{"compound": "SnS2", "space_group": "Pnma", "method": "r2SCAN+rVV10", "cell volume (36 atoms) [Å³]": 824.4}
{"compound": "Cd2HgS3", "space_group": "Cmc21", "method": "DFT-PBE", "cell volume (Z = 4) [Å³]": 631.6}
{"compound": "K4P2O7", "space_group": "P-31m", "method": "DFT-r2SCAN", "cell volume [Å³]": 202.7, "number of formula units Z": 1}
{"compound": "Na3As", "space_group": "Fm-3m", "method": "SevenNet-0+D3(BJ) (machine-learned potential)", "cell volume (Z = 4) [Å³]": 343.5}
{"compound": "ordered In0.6Al0.4N", "space_group": "R3m", "method": "DFT-HSE06", "cell volume (hexagonal axes, 30 atoms) [Å³]": 401.7, "volume per atom [Å³]": 13.39}
{"compound": "WCrPt6", "space_group": "Pmm2", "method": "DFT-PBEsol", "cell volume (Z = 1) [Å³]": 117.8}
{"compound": "CsSi8H", "space_group": "P21/m", "method": "DFT-r2SCAN", "cell volume (Z = 2) [Å³]": 428.0}
{"compound": "CuInSiS4", "space_group": "Cmcm", "method": "r2SCAN+rVV10", "cell volume [Å³]": 548.8, "number of atoms in the cell": 28}
{"compound": "AgZn3", "space_group": "Pmm2", "method": "DFT-r2SCAN", "cell volume [Å³]": 59.44, "number of atoms in the cell": 4}
{"compound": "Bi2IrO5", "space_group": "C2/c", "method": "DFT-r2SCAN", "cell volume (32 atoms) [Å³]": 432.0}
{"compound": "LaPd7", "space_group": "P63/mmc", "method": "DFT-r2SCAN", "cell volume [Å³]": 265.8, "number of formula units Z": 2}
{"compound": "CaMg2Sb2", "space_group": "P-3m1", "method": "WC", "cell volume (5 atoms) [Å³]": 138.8}
{"compound": "PbSc2Te4", "space_group": "Pnma", "method": "DFT-HSE06", "cell volume (Z = 4) [Å³]": 859.9, "volume per atom [Å³]": 30.71}
{"compound": "LiAlO2", "space_group": "P4/nmm", "method": "r2SCAN+rVV10", "cell volume [Å³]": 81.12, "number of formula units Z": 2, "volume per atom [Å³]": 10.14}
{"compound": "tetragonal Nb4N3", "method": "r2SCAN+D3(BJ)-ATM+SOC", "cell volume (14 atoms) [Å³]": 165.4}
{"compound": "Ga2NP", "space_group": "R3m", "method": "DFT-PBE", "cell volume (hexagonal axes, Z = 3) [Å³]": 194.0, "volume per atom [Å³]": 16.16}
{"compound": "Ru4CoNi3", "space_group": "Imm2", "method": "DFT-PBEsol", "cell volume (16 atoms) [Å³]": 192.0}
{"compound": "Bi2RuAlO6", "space_group": "P4/mmm", "method": "SevenNet-l3i5 (machine-learned potential)", "cell volume (Z = 1) [Å³]": 117.5}
{"compound": "MgZrPt2", "space_group": "Fm-3m", "method": "DFT-r2SCAN", "cell volume (16 atoms) [Å³]": 276.8}
{"compound": "Sc4SiGe3", "space_group": "Cm", "method": "DFT-PBEsol", "cell volume [Å³]": 293.3, "number of formula units Z": 2}
{"compound": "AgAu5In4Sb4", "space_group": "P-1", "method": "DFT-r2SCAN", "cell volume [Å³]": 338.0, "number of formula units Z": 1}
{"compound": "Nb4TiC3", "space_group": "P63/mmc", "method": "DFT-r2SCAN", "cell volume [Å³]": 212.7, "number of atoms in the cell": 16}
{"compound": "Fe2Ge3", "space_group": "R-3c", "method": "DFT-r2SCAN", "cell volume (hexagonal axes) [Å³]": 466.5, "number of formula units Z": 6}
{"compound": "MgZn3SeTe3", "space_group": "R3m", "method": "DFT-PBEsol", "cell volume (hexagonal axes) [Å³]": 661.8, "number of formula units Z": 3}